Simulation summary

Crystal & Symmetry & Case & Method & Remark & Result \\
\hline
Ba$_{2}$AlTe$_{4}$ & P2$_{1}$/m & holes in the valence band & HSE06 + spin-orbit coupling & - & peak relaxation-time-normalized power factor at 300 K 8.1 ×10¹⁰ W/(m K² s); peak relaxation-time-normalized power factor at 600 K 0.20 ×10¹⁰ W/(m K² s); peak relaxation-time-normalized power factor at 900 K 0.16 ×10¹⁰ W/(m K² s) \\
NaDyS2 & R-3m & holes & HSE06 & - & peak relaxation-time-normalized power factor at 300 K 19 ×10¹⁰ W/(m K² s); peak relaxation-time-normalized power factor at 600 K 46 ×10¹⁰ W/(m K² s); peak relaxation-time-normalized power factor at 900 K 70 ×10¹⁰ W/(m K² s) \\
KMgBi & P4/nmm & negative charge carriers (e⁻) & HSE06 + spin-orbit coupling & - & max. power factor/τ (Seebeck magnitude ≥ 100 μV/K, T = 900 K) 5.4 ×10¹⁰ W/(m K² s) \\
SrZnOTe & P6$_{3}$mc & negative charge carriers (e⁻) & r2SCAN + spin-orbit coupling & - & max. power factor/τ (Seebeck magnitude ≥ 100 μV/K, T = 300 K) 1.9 ×10¹⁰ W/(m K² s) \\
Cu$_{3}$NbTe$_{3}$Se & R3m & negative charge carriers (e⁻) & r2SCAN + spin-orbit coupling & The undoped crystal's own electrons and holes change the coefficient by 10 μV/K or more up to 10¹⁸ per cm³ at 900 K, and the second set's often at heavier doping and lower temperature too. Those values hang on the gap, and on giving electrons and holes the same relaxation time. r2SCAN usually makes a gap too narrow. HSE06 gives these bands a gap of 1.40 eV & peak relaxation-time-normalized power factor at 300 K 14 ×10¹⁰ W/(m K² s); peak relaxation-time-normalized power factor at 600 K 29 ×10¹⁰ W/(m K² s); peak relaxation-time-normalized power factor at 900 K 38 ×10¹⁰ W/(m K² s) \\
rock-salt InN & - & holes in the valence band & HSE06 + spin-orbit coupling & - & peak relaxation-time-normalized power factor at 300 K 160 ×10¹⁰ W/(m K² s); peak relaxation-time-normalized power factor at 600 K 270 ×10¹⁰ W/(m K² s); peak relaxation-time-normalized power factor at 900 K 340 ×10¹⁰ W/(m K² s) \\
MgPt(BO$_{3}$)$_{2}$ & R$\bar{3}$ & negative charge carriers (e⁻) & r2SCAN + spin-orbit coupling & - & peak relaxation-time-normalized power factor at 300 K 26 ×10¹⁰ W/(m K² s); peak relaxation-time-normalized power factor at 600 K 27 ×10¹⁰ W/(m K² s); peak relaxation-time-normalized power factor at 900 K 24 ×10¹⁰ W/(m K² s) \\
Bi$_{2}$Se$_{3}$ & P2$_{1}$/m & negative charge carriers (e⁻) & HSE06 + spin-orbit coupling & - & max. power factor/τ (Seebeck magnitude ≥ 100 μV/K, T = 300 K) 7.2 ×10¹⁰ W/(m K² s) \\
HgCdSeS & R3m & holes in the valence band & HSE06 + spin-orbit coupling & - & peak relaxation-time-normalized power factor at 300 K 5.1 ×10¹⁰ W/(m K² s); peak relaxation-time-normalized power factor at 600 K 17 ×10¹⁰ W/(m K² s); peak relaxation-time-normalized power factor at 900 K 34 ×10¹⁰ W/(m K² s) \\
Be2Si2AsP3 & C2 & electrons & r2SCAN + spin-orbit coupling & - & peak relaxation-time-normalized power factor at 300 K 7.3 ×10¹⁰ W/(m K² s); peak relaxation-time-normalized power factor at 600 K 27 ×10¹⁰ W/(m K² s); peak relaxation-time-normalized power factor at 900 K 56 ×10¹⁰ W/(m K² s) \\
tetragonal BaO$_{2}$ & I4/mmm & negative charge carriers (e⁻) & r2SCAN + spin-orbit coupling & - & peak relaxation-time-normalized power factor at 300 K 4.0 ×10¹⁰ W/(m K² s); peak relaxation-time-normalized power factor at 600 K 11 ×10¹⁰ W/(m K² s); peak relaxation-time-normalized power factor at 900 K 21 ×10¹⁰ W/(m K² s) \\
LaAg$_{2}$BiO$_{2}$Se$_{2}$ & P4mm & holes in the valence band & HSE06 + spin-orbit coupling & - & peak relaxation-time-normalized power factor at 300 K 25 ×10¹⁰ W/(m K² s); peak relaxation-time-normalized power factor at 600 K 43 ×10¹⁰ W/(m K² s); peak relaxation-time-normalized power factor at 900 K 53 ×10¹⁰ W/(m K² s) \\